Calculated properties

r2SCAN+rVV10 predicts that bilayer MnI2 (remark: this method failed a lab check: normal stiffness) has a normal stiffness of 35.1 GPa/nm.